At the r²SCAN level, a-W₅₇Cu₄₃ (remark: a learned potential made the glass; the alloy has partly unmixed; some cells are partly ordered; this method failed its lab check) shows a total thermal conductivity (300 K) of 5.46 W/(m K), a thermal conductivity due to electrons at room temperature of 4.88 W/(m K) and a vibrational thermal conductivity κ_vib (300 K) of 0.59 W/(m K).

At the r²SCAN level, a-Cu₅₈Mo₄₂ (remark: a learned potential made the glass; the alloy has partly unmixed; some cells are partly ordered; this method failed its lab check) shows a total thermal conductivity (300 K) of 6.81 W/(m K), a thermal conductivity due to electrons at room temperature of 6.00 W/(m K) and a vibrational thermal conductivity κ_vib (300 K) of 0.81 W/(m K).

At the r²SCAN level, a-Ti₆₀Zr₄₀ (remark: a learned potential made the glass; some cells are partly ordered; this method failed its lab check) shows a total thermal conductivity (300 K) of 5.11 W/(m K), a thermal conductivity due to electrons at room temperature of 4.40 W/(m K) and a vibrational thermal conductivity κ_vib (300 K) of 0.70 W/(m K).

According to r²SCAN, a-Ni₅₀W₃₃B₁₇ (remark: a learned potential made the glass; this method failed its lab check) has a total thermal conductivity (300 K) of 5.29 W/(m K), a thermal conductivity due to electrons at room temperature of 4.71 W/(m K) and a vibrational thermal conductivity κ_vib (300 K) of 0.58 W/(m K).